{"compound": "GaTiGe", "space_group": "Cmcm, orthorhombic", "method": "DFT-r2SCAN", "elastic constant (C44) [GPa]": 74.7, "elastic constant (C55) [GPa]": 124, "elastic constant (C66) [GPa]": 83.4}
{"compound": "TlHoF6", "space_group": "R-3", "method": "DFT-r2SCAN", "electron density of states mass [m_e]": 0.81, "effective density of conduction states at 300 K [per cm³]": 1.8e+19, "distance to the next conduction band [eV]": 4.80, "hole mass [m_e]": 1.7, "hole density of states mass [m_e]": 11, "effective density of valence states at 300 K [per cm³]": 8.6e+20}
{"compound": "ZrCaN2", "space_group": "R-3m, rhombohedral", "method": "r²SCANh", "static dielectric constant": 71.6}
{"compound": "cubic calcium difluoride", "system": "fluorine–fluorine complex (F_i–F_i)", "method": "PBE0", "remark": "the host may rearrange around F_i(+1)", "binding energy (positive if they attract) (F_i(0) + F_i(+1) → F_i–F_i(+1)) [eV]": 0.40}
{"compound": "MgB", "space_group": "R-3m, rhombohedral", "method": "DFT-PBEsol", "density of states within about 0.2 eV of the Fermi level [states/eV per atom]": 0.231, "mean Fermi velocity [10⁵ m/s]": 7.049, "Drude plasma energy (mean over directions) [eV]": 5.728, "Drude plasma energy (in the basal plane) [eV]": 6.179, "Drude plasma energy (along c) [eV]": 4.699, "resistivity times mean free path, ρλ (mean over directions) [10⁻¹⁶ Ω m²]": 13.09}
{"compound": "D022 VNi3", "space_group": "I4/mmm", "method": "DFT-PBEsol", "formation energy [eV/atom]": -0.27}
{"compound": "Bi2Pt4Hf3Sb2", "space_group": "I-42m, tetragonal", "method": "r²SCAN + spin-orbit coupling", "remark": "The undoped crystal's own electrons and holes change the coefficient by 10 μV/K or more up to 10¹⁸ per cm³ at 600 K and up to 10¹⁹ at 900 K, and the second set's often at heavier doping and lower temperature too. Those values, of which some even have their sign reversed, hang on the gap, and on giving electrons and holes the same relaxation time. HSE06 gives these bands a gap of 0.71 eV", "undoped Seebeck coefficient with scattering by density of states (300 K) [μV/K]": -738, "undoped Seebeck coefficient with scattering by density of states (600 K) [μV/K]": -421, "undoped Seebeck coefficient with scattering by density of states (900 K) [μV/K]": -292}
{"compound": "Fe3Ni12Rh", "space_group": "P4/mmm", "method": "DFT-r2SCAN", "plasma frequency [eV]": 5.62, "rms Fermi velocity [×10⁵ m/s]": 4.07, "resistivity times mean free path [×10⁻¹⁶ Ω m²]": 9.16, "lowest plasma frequency [eV]": 5.36, "highest plasma frequency [eV]": 5.74, "resistivity times mean free path along best axis [×10⁻¹⁶ Ω m²]": 8.31}
{"compound": "HfCuBi2S5", "space_group": "Cmc2_1, orthorhombic", "method": "r²SCAN+rVV10", "states at the Fermi level [per eV per atom]": 0.20}
{"compound": "PtRbCsH2", "space_group": "R3m, rhombohedral", "method": "r²SCAN+rVV10", "electron density of states mass [m_e]": 2.5, "effective density of conduction states at 300 K [per cm³]": 9.8e+19, "distance to the next conduction band [eV]": 1.80, "hole mass [m_e]": 46, "hole density of states mass [m_e]": 44, "effective density of valence states at 300 K [per cm³]": 7.3e+21}
{"compound": "Si3N4(0001) (α-silicon nitride structure)/Ni(001) interface", "method": "r²SCAN+rVV10", "spacing [Å]": 1.19}
{"compound": "Na2KRbI4", "space_group": "P2/m, monoclinic", "method": "r²SCAN+rVV10", "electron mass (at 2° from the normal to the ab plane) [m_e]": 0.31, "electron mass (across that direction) [m_e]": 0.32}
{"compound": "Ruddlesden–Popper Zr2Ba3O7", "method": "r²SCAN, from the elastic constants", "longitudinal sound speed of a polycrystal [km/s]": 6.07, "shear sound speed of a polycrystal [km/s]": 3.41, "Debye temperature from the elastic constants [K]": 445}
{"compound": "Al6Ni5", "space_group": "Immm, orthorhombic", "method": "SCAN", "density of states within about 0.4 eV of the Fermi level [states/eV per atom]": 0.389}
{"compound": "barium tungsten oxide", "space_group": "P2_1/c, monoclinic", "system": "absolute temperature 600 K", "method": "DFT-r2SCAN", "lattice thermal conductivity [W/(m K)]": 0.88, "isotopically pure lattice thermal conductivity [W/(m K)]": 0.88, "lattice thermal conductivity in 100 nm grains [W/(m K)]": 0.85, "lattice thermal diffusivity [mm²/s]": 0.34, "isochoric heat capacity [MJ/(m³ K)]": 2.57, "heat capacity weighted anharmonic linewidth percent of frequency": 6.2}
{"compound": "ZrAs8O18", "space_group": "C2/c", "method": "DFT-r2SCAN", "hole mass (at 19° from c) [m_e]": 1.7, "hole mass (at 19° from the normal to the bc plane) [m_e]": 2.6, "hole mass (along b) [m_e]": 3.6}